DFT results

[r²SCAN + SOC] orthorhombic Cl2I2Ta [Immm, #71]: valence spin splitting = 0.00 meV, valence spin splitting coefficient α = 0.00 eV Å, conduction spin splitting = 0.00 meV, conduction spin splitting coefficient α = 0.00 eV Å
[DFT (r2SCAN)] V3Sb2S6 [P63/mcm]: states at Fermi level with spin-orbit coupling = 0.25 per eV per atom
[r²SCAN+rVV10 with HSE06 band edges] monoclinic cesium gallium selenide (CsGaSe3) [P2_1/c, #14], point defect I_Se, Wyckoff site 4e at 0.5, 0.67, 0.69, growth conditions giving the lowest defect formation energy (remark: further charges may be stable): formation energy with Fermi level in mid gap = 1.71 eV
[rev-vdW-DF2] Sb4As2TeS3 [Cm], -0.8% uniaxial strain along [010]: volume = 25.9 Å³/atom
[DFT (r2SCAN)] hexagonal lithium tantalum oxide (LiTaO2) [P6_3/mmc, #194]: mean lattice thermal conductivity at 300 K = 28.05 W/(m K), lattice thermal conductivity across the c axis at 300 K = 38.02 W/(m K), lattice thermal conductivity along the c axis at 300 K = 8.102 W/(m K), mean lattice thermal conductivity at 300 K with a single isotope of each element = 28.18 W/(m K)
[DFT (r2SCAN)] TiMnRuGe [I-4m2]: magnetic moment = 0.00 μB/atom
[PBE0] beta-Ga2O3, Be_Ga-Si_Ga: binding energy (positive if they attract) (Be_Ga(0) + Si_Ga(+1) → Be_Ga–Si_Ga(+1)) = -0.02 eV, binding energy (positive if they attract) (Be_Ga(-1) + Si_Ga(+1) → Be_Ga–Si_Ga(0)) = 0.35 eV
[DFT (r2SCAN)] trigonal actinium tin ruthenium oxide (AcSnRuO6) [P-31c, #163]: electron density of states mass = 5.8 m_e, effective density of conduction states at 300 K = 3.5e+20 per cm³, distance to the next conduction band of its spin = 0.00 eV, hole mass = 3.4 m_e, hole density of states mass = 4.0 m_e, effective density of valence states at 300 K = 2e+20 per cm³
[PBE0] trigonal AlCsH6LiRb [P3m1, #156]: theoretical band gap = 4.33 eV
[r²SCAN+U shifted to the HSE06 gap] monoclinic B4CeClH2O8 [Cc, #9]: onset of direct absorption at 1 per μm = 6.94 eV, theoretical onset above band gap = 2.16 eV, onset of direct absorption at 10 per μm = 7.82 eV, direct absorption at 589 nm = 0.00 per μm, efficiency of an ideal solar cell 0.5 μm thick by direct absorption = 0.0 %
[DFT (r2SCAN)] rhombohedral Mn3Co2 intermetallic [R-3m, #166]: shear modulus = 79 GPa, Young's modulus = 196 GPa
[SOGGA] rhombohedral WRu4NiAl2 intermetallic [R-3m, #166]: theoretical band gap = 0.00 eV
[PBEsol+DMFT at 600 K with a fixed double counting, paramagnetic] orthorhombic CoRh2 intermetallic [Immm, #71], double counting: fixed, bands: pbesol, kelvin: 600: paramagnet's gap by DMFT = 0.0 eV, mass enhancement by DMFT = 1.82, electronic heat capacity coefficient γ by DMFT, per formula unit = 22.9 mJ/(mol K²), paramagnet's largest lasting local moment along one axis by DMFT = 0.89 μB, largest instantaneous local moment along one axis by DMFT = 1.73 μB
[hybrid DFT (HSE06)] 4H-CSi [P6_3mc, #186], N_C-O_C: net spin moment (charge +3) = 0 μB, net spin moment (charge +2) = 1 μB, net spin moment (charge +1) = 0 μB, net spin moment (charge -1) = 0 μB
[DFT (r2SCAN)] LiCa4B3N6 [Im-3m], at 600 K: isotopically pure lattice thermal conductivity = 2.4 W/(m K), lattice thermal conductivity in 100 nm grains = 2.1 W/(m K), isochoric heat capacity = 2.85 MJ/(m³ K)
[r²SCAN+rVV10] monoclinic rubidium beryllium iodide (RbBeI3) [C2/m, #12]: distance to the next valence band = 0.07 eV